1. Fe8O9 (iron oxide) (R-3, #148): r2SCAN+U total magnetic moment 0.00 μB per formula unit
2. intermetallic La3RuPt2In3 (P-6, #174): r2SCAN magnetic moment per formula unit 0.00 μB
3. Tl5Te2Cl (I4/mcm, #140): r2SCAN+rVV10 total spin moment per formula unit 0.00 μB
4. Sr4TaP (strontium tantalum phosphide) (P4/nmm, #129): r2SCAN total magnetic moment 0.00 μB per formula unit
5. BiAsPoS2 (P21/c, #14): r2SCAN total spin moment 0.00 μB/formula unit
6. intermetallic Nb9Mo7 (Pm-3m, #221): r2SCAN total spin moment per formula unit 0.00 μB
7. Pd3P2S8 (P-3m1): r2SCAN+rVV10 total spin moment 0.00 μB/formula unit
8. Li3Be2O2F3 (P-3m1, #164): r2SCAN total magnetic moment 0.00 μB/formula unit
9. intermetallic MnZn12 (Im-3, #204): BLYP (remark: another spin order may be lower) net moment 2.59 μB/formula unit
10. HfTi3Nb2Mo2 (R3m): r2SCAN net moment 0.00 μB/formula unit
11. Mn4Fe8GeSi3 (R3m): PBE (remark: another spin order may be lower) net moment per formula unit 6.27 μB
12. ThTiGe3 (thorium titanium germanide) (P63/mmc, #194): r2SCAN total magnetic moment 0.00 μB per formula unit
13. Ag3BiCu3O8 (silver bismuth copper oxide) (R-3m, #166): r2SCAN magnetic moment per formula unit 0.88 μB
14. intermetallic Ti2Ta (P6/mmm, #191): r2SCAN magnetic moment 0.00 μB/formula unit
15. YZrTaO6 (yttrium zirconium tantalum oxide) (Cc, #9): r2SCAN net moment per formula unit 0.00 μB
16. NaZr6Ni3As7 (sodium zirconium nickel arsenide) (P-6m2, #187): r2SCAN magnetic moment 0.00 μB/formula unit
17. Ba3MgTe4 (barium magnesium telluride) (P2/m, #10): r2SCAN magnetic moment 0.00 μB per formula unit
18. SrPr3Te4 (strontium praseodymium telluride) (Pm-3m, #221): r2SCAN (remark: 4f moments left out) magnetic moment 0.00 μB per formula unit
19. Ca2Ru2O7 (calcium ruthenium oxide) (Fd-3m, #227): r2SCAN total spin moment 0.00 μB per formula unit
20. BaS3 (P-421m): HSEsol total magnetic moment 0.00 μB per formula unit
21. AgNiAuO4 (silver nickel gold oxide) (Imma, #74): r2SCAN+U net moment per formula unit 1.70 μB
22. intermetallic HfCo3Al2 (P-3m1, #164): r2SCAN net moment 0.00 μB/formula unit
23. A-type Gd2O3: PBE (remark: other calculations of this phase find no net moment) net moment per formula unit 14.0 μB
24. Sc6CoNi (Pmmm): PBEsol (remark: doubtful; another spin order may be lower) net magnetic moment 0.66 μB/formula unit
25. Ti3Pt4Sb4 (titanium platinum antimonide) (I-42m, #121): r2SCAN+rVV10 net moment 0.00 μB/formula unit
26. C6N16 (P63/m, #176): r2SCAN+rVV10 total magnetic moment 0.00 μB/formula unit
27. SrFe2(P2O7)2 (P-1): HSE06 total magnetic moment 0.00 μB per formula unit
28. BaInGeH (P-3m1, #164): r2SCAN+rVV10 magnetic moment per formula unit 0.00 μB
29. ScWN2 (scandium tungsten nitride) (P-1, #2): r2SCAN+rVV10 net magnetic moment 0.00 μB per formula unit
30. intermetallic WCo8 (I4/mmm, #139): HSE06 total spin moment 15.01 μB/formula unit
31. MgZn2N2 (magnesium zinc nitride) (C2/c, #15): r2SCAN magnetic moment 0.00 μB per formula unit
32. Na2AlBS4 (P2/c, #13): r2SCAN+rVV10 magnetic moment 0.00 μB/formula unit